Calculated properties

Q: What does r2SCAN+U+rVV10 give for monoclinic VO(OH)2 (vanadyl hydroxide) in C2/c, no. 15?
A: The Cv (T = 50 K) is 6.6 J/(mol K), the Cv (T = 100 K) is 24.6 J/(mol K), the Cv (T = 200 K) is 57.6 J/(mol K), the Cv (T = 298 K) is 79.2 J/(mol K), the Cv (T = 600 K) is 111.6 J/(mol K) and the Cv (T = 1000 K) is 127.8 J/(mol K).

Task: estimate the r2SCAN+rVV10 result for tetragonal Ba4BiAsO in I4mm, no. 107.
Answer: Cv (T = 50 K) 100.8 J/(mol K), Cv (T = 100 K) 140.7 J/(mol K), Cv (T = 200 K) 163.1 J/(mol K), Cv (T = 298 K) 168.7 J/(mol K), Cv (T = 600 K) 172.9 J/(mol K) and Cv (T = 1000 K) 174.3 J/(mol K)

Q: What does r2SCAN+rVV10 give for rhombohedral GeP2Se6 in R3, no. 146?
A: The Cv (T = 50 K) is 78.3 J/(mol K), the Cv (T = 100 K) is 139.5 J/(mol K), the Cv (T = 200 K) is 187.2 J/(mol K), the Cv (T = 298 K) is 204.3 J/(mol K), the Cv (T = 600 K) is 218.7 J/(mol K) and the Cv (T = 1000 K) is 222.3 J/(mol K).

Task: estimate the r2SCAN+rVV10 result for hexagonal Ba2Mn2Bi2O in P63/mmc, no. 194.
Answer: Cv (T = 50 K) 79.1 J/(mol K), Cv (T = 100 K) 126.7 J/(mol K), Cv (T = 200 K) 156.1 J/(mol K), Cv (T = 298 K) 165.2 J/(mol K), Cv (T = 600 K) 172.2 J/(mol K) and Cv (T = 1000 K) 173.6 J/(mol K)

Task: estimate the r²SCAN result for hexagonal Ba3ZnTiWO9 in P63mc, no. 186.
Answer: Cv (T = 50 K) 74 J/(mol K), Cv (T = 100 K) 158 J/(mol K), Cv (T = 200 K) 253 J/(mol K), Cv (T = 298 K) 303 J/(mol K), Cv (T = 600 K) 351 J/(mol K) and Cv (T = 1000 K) 366 J/(mol K)

Q: What does r²SCAN give for orthorhombic Sr2ZnScO5 in Cmc21, no. 36?
A: The Cv (T = 50 K) is 33.3 J/(mol K), the Cv (T = 100 K) is 90.9 J/(mol K), the Cv (T = 200 K) is 162.9 J/(mol K), the Cv (T = 298 K) is 191.7 J/(mol K), the Cv (T = 600 K) is 215.1 J/(mol K) and the Cv (T = 1000 K) is 221.4 J/(mol K).

Q: What does r²SCAN give for orthorhombic ordered Mg0.5Hg0.5S in Pna21, no. 33?
A: The Cv (T = 50 K) is 15.4 J/(mol K), the Cv (T = 100 K) is 27.4 J/(mol K), the Cv (T = 200 K) is 40.8 J/(mol K), the Cv (T = 298 K) is 45.4 J/(mol K), the Cv (T = 600 K) is 48.6 J/(mol K) and the Cv (T = 1000 K) is 49.4 J/(mol K).

Q: What does r2SCAN+U give for 2H-AgFeO2 in P63/mmc?
A: The Cv (T = 50 K) is 17.2 J/(mol K), the Cv (T = 100 K) is 37.6 J/(mol K), the Cv (T = 200 K) is 66.4 J/(mol K), the Cv (T = 298 K) is 80.8 J/(mol K), the Cv (T = 600 K) is 94.4 J/(mol K) and the Cv (T = 1000 K) is 97.6 J/(mol K).

Q: What does r²SCAN give for monoclinic MoMn2P12 in C2/c, no. 15?
A: The Cv (T = 50 K) is 16 J/(mol K), the Cv (T = 100 K) is 98 J/(mol K), the Cv (T = 200 K) is 238 J/(mol K), the Cv (T = 298 K) is 300 J/(mol K), the Cv (T = 600 K) is 354 J/(mol K) and the Cv (T = 1000 K) is 366 J/(mol K).

Q: What does r2SCAN+U give for orthorhombic ZnNiSnO4 in Imma, no. 74?
A: The Cv (T = 50 K) is 16.8 J/(mol K), the Cv (T = 100 K) is 51.1 J/(mol K), the Cv (T = 200 K) is 105.7 J/(mol K), the Cv (T = 298 K) is 134.4 J/(mol K), the Cv (T = 600 K) is 162.4 J/(mol K) and the Cv (T = 1000 K) is 170.1 J/(mol K).

Q: What does r2SCAN+rVV10 give for tetragonal NH4I?
A: The Cv (T = 50 K) is 26.4 J/(mol K), the Cv (T = 100 K) is 45.0 J/(mol K), the Cv (T = 200 K) is 63.0 J/(mol K), the Cv (T = 298 K) is 70.2 J/(mol K), the Cv (T = 600 K) is 88.8 J/(mol K) and the Cv (T = 1000 K) is 109.2 J/(mol K).
Experimentally, NH4I (rock-salt (B1), Fm-3m) has a heat capacity of 81.7 J/(mol K) (298 K).

Q: What does r²SCAN give for orthorhombic CaPdIn in Pnma, no. 62?
A: The Cv (T = 50 K) is 32.4 J/(mol K), the Cv (T = 100 K) is 57.9 J/(mol K), the Cv (T = 200 K) is 69.9 J/(mol K), the Cv (T = 298 K) is 72.6 J/(mol K), the Cv (T = 600 K) is 74.4 J/(mol K) and the Cv (T = 1000 K) is 74.7 J/(mol K).

Q: What does r²SCAN give for rhombohedral NaTlS2 in R-3m, no. 166?
A: The Cv (T = 50 K) is 34.0 J/(mol K), the Cv (T = 100 K) is 67.2 J/(mol K), the Cv (T = 200 K) is 89.2 J/(mol K), the Cv (T = 298 K) is 94.8 J/(mol K), the Cv (T = 600 K) is 98.4 J/(mol K) and the Cv (T = 1000 K) is 99.2 J/(mol K).

Q: What does r²SCAN give for α-samarium metaborate (SmB3O6)?
A: The Cv (T = 50 K) is 18 J/(mol K), the Cv (T = 100 K) is 54 J/(mol K), the Cv (T = 200 K) is 104 J/(mol K), the Cv (T = 298 K) is 141 J/(mol K), the Cv (T = 600 K) is 202 J/(mol K) and the Cv (T = 1000 K) is 229 J/(mol K).

Q: What does r2SCAN+rVV10 give for hexagonal LaAg3(CN)6·3H2O in P63/mcm, no. 193?
A: The Cv (T = 50 K) is 123 J/(mol K), the Cv (T = 100 K) is 230 J/(mol K), the Cv (T = 200 K) is 370 J/(mol K), the Cv (T = 298 K) is 430 J/(mol K), the Cv (T = 600 K) is 495 J/(mol K) and the Cv (T = 1000 K) is 538 J/(mol K).

Q: What does r2SCAN+U give for orthorhombic perovskite sodium nickel fluoride (NaNiF3)?
A: The Cv (T = 50 K) is 17.0 J/(mol K), the Cv (T = 100 K) is 52.5 J/(mol K), the Cv (T = 200 K) is 92.5 J/(mol K), the Cv (T = 298 K) is 108.0 J/(mol K), the Cv (T = 600 K) is 120.0 J/(mol K) and the Cv (T = 1000 K) is 123.0 J/(mol K).

Task: estimate the r²SCAN result for hexagonal MoRu3 in P-6m2, no. 187.
Answer: Cv (T = 50 K) 20.8 J/(mol K), Cv (T = 100 K) 60.0 J/(mol K), Cv (T = 200 K) 86.8 J/(mol K), Cv (T = 298 K) 93.6 J/(mol K), Cv (T = 600 K) 98.4 J/(mol K) and Cv (T = 1000 K) 99.2 J/(mol K)

Task: estimate the r2SCAN+rVV10 result for monoclinic C7H5Br2O2Re in P21/m, no. 11.
Answer: Cv (T = 50 K) 71 J/(mol K), Cv (T = 100 K) 114 J/(mol K), Cv (T = 200 K) 167 J/(mol K), Cv (T = 298 K) 211 J/(mol K), Cv (T = 600 K) 301 J/(mol K) and Cv (T = 1000 K) 354 J/(mol K)

Task: estimate the r2SCAN+rVV10 result for orthorhombic SrCaMgSbAs in Cmc21, no. 36.
Answer: Cv (T = 50 K) 43.5 J/(mol K), Cv (T = 100 K) 85.5 J/(mol K), Cv (T = 200 K) 112.0 J/(mol K), Cv (T = 298 K) 118.5 J/(mol K), Cv (T = 600 K) 123.0 J/(mol K) and Cv (T = 1000 K) 124.0 J/(mol K)

Task: estimate the r²SCAN result for monoclinic K2BeO2 in P21/c, no. 14.
Answer: Cv (T = 50 K) 27.0 J/(mol K), Cv (T = 100 K) 57.5 J/(mol K), Cv (T = 200 K) 83.0 J/(mol K), Cv (T = 298 K) 96.5 J/(mol K), Cv (T = 600 K) 114.0 J/(mol K) and Cv (T = 1000 K) 120.5 J/(mol K)

Task: estimate the r2SCAN+rVV10 result for orthorhombic DySI in Pmmn, no. 59.
Answer: Cv (T = 50 K) 32.1 J/(mol K), Cv (T = 100 K) 52.5 J/(mol K), Cv (T = 200 K) 66.9 J/(mol K), Cv (T = 298 K) 71.1 J/(mol K), Cv (T = 600 K) 73.8 J/(mol K) and Cv (T = 1000 K) 74.4 J/(mol K)

Task: estimate the r²SCAN result for cubic ZrPtGe in F-43m, no. 216.
Answer: Cv (T = 50 K) 20.1 J/(mol K), Cv (T = 100 K) 48.0 J/(mol K), Cv (T = 200 K) 66.0 J/(mol K), Cv (T = 298 K) 70.8 J/(mol K), Cv (T = 600 K) 73.8 J/(mol K) and Cv (T = 1000 K) 74.4 J/(mol K)

Q: What does r²SCAN give for trigonal SrIr2O6 in P-31m, no. 162?
A: The Cv (T = 50 K) is 32.4 J/(mol K), the Cv (T = 100 K) is 72.9 J/(mol K), the Cv (T = 200 K) is 134.1 J/(mol K), the Cv (T = 298 K) is 170.1 J/(mol K), the Cv (T = 600 K) is 207.9 J/(mol K) and the Cv (T = 1000 K) is 217.8 J/(mol K).

Q: What does r2SCAN+rVV10 give for LuOBr in P4/nmm?
A: The Cv (T = 50 K) is 24.0 J/(mol K), the Cv (T = 100 K) is 41.4 J/(mol K), the Cv (T = 200 K) is 57.0 J/(mol K), the Cv (T = 298 K) is 64.5 J/(mol K), the Cv (T = 600 K) is 71.7 J/(mol K) and the Cv (T = 1000 K) is 73.8 J/(mol K).

Q: What does r2SCAN+rVV10 give for tetragonal ordered Mg0.4Cd0.2Zn0.4Te in I-4m2, no. 119?
A: The Cv (T = 50 K) is 21.4 J/(mol K), the Cv (T = 100 K) is 36.0 J/(mol K), the Cv (T = 200 K) is 45.2 J/(mol K), the Cv (T = 298 K) is 47.6 J/(mol K), the Cv (T = 600 K) is 49.4 J/(mol K) and the Cv (T = 1000 K) is 49.6 J/(mol K).

Task: estimate the r²SCAN result for rhombohedral YSc2AlS6 in R3, no. 146.
Answer: Cv (T = 50 K) 42 J/(mol K), Cv (T = 100 K) 121 J/(mol K), Cv (T = 200 K) 200 J/(mol K), Cv (T = 298 K) 225 J/(mol K), Cv (T = 600 K) 243 J/(mol K) and Cv (T = 1000 K) 247 J/(mol K)

Q: What does r²SCAN give for CaMnOSe in Cmc21?
A: The Cv (T = 50 K) is 24.0 J/(mol K), the Cv (T = 100 K) is 52.8 J/(mol K), the Cv (T = 200 K) is 78.8 J/(mol K), the Cv (T = 298 K) is 88.8 J/(mol K), the Cv (T = 600 K) is 96.8 J/(mol K) and the Cv (T = 1000 K) is 98.8 J/(mol K).

Task: estimate the r2SCAN+rVV10 result for monoclinic Cs2RbPaSe4 in P2/m, no. 10.
Answer: Cv (T = 50 K) 111.2 J/(mol K), Cv (T = 100 K) 165.6 J/(mol K), Cv (T = 200 K) 189.6 J/(mol K), Cv (T = 298 K) 195.2 J/(mol K), Cv (T = 600 K) 198.4 J/(mol K) and Cv (T = 1000 K) 199.2 J/(mol K)

Q: What does r²SCAN give for YAl3O6 in C2/c?
A: The Cv (T = 50 K) is 12 J/(mol K), the Cv (T = 100 K) is 50 J/(mol K), the Cv (T = 200 K) is 123 J/(mol K), the Cv (T = 298 K) is 169 J/(mol K), the Cv (T = 600 K) is 222 J/(mol K) and the Cv (T = 1000 K) is 239 J/(mol K).

Task: estimate the r²SCAN result for monoclinic Sr2ZnAsN in P21/m, no. 11.
Answer: Cv (T = 50 K) 38.5 J/(mol K), Cv (T = 100 K) 78.0 J/(mol K), Cv (T = 200 K) 105.5 J/(mol K), Cv (T = 298 K) 114.5 J/(mol K), Cv (T = 600 K) 122.0 J/(mol K) and Cv (T = 1000 K) 123.5 J/(mol K)

Q: What does r²SCAN give for K2ZnGe2O6 in C2221?
A: The Cv (T = 50 K) is 57 J/(mol K), the Cv (T = 100 K) is 116 J/(mol K), the Cv (T = 200 K) is 179 J/(mol K), the Cv (T = 298 K) is 213 J/(mol K), the Cv (T = 600 K) is 254 J/(mol K) and the Cv (T = 1000 K) is 266 J/(mol K).

Task: estimate the r²SCAN result for tetragonal CuGaGeS4 in I-4, no. 82.
Answer: Cv (T = 50 K) 39.2 J/(mol K), Cv (T = 100 K) 86.1 J/(mol K), Cv (T = 200 K) 137.2 J/(mol K), Cv (T = 298 K) 155.4 J/(mol K), Cv (T = 600 K) 169.4 J/(mol K) and Cv (T = 1000 K) 172.9 J/(mol K)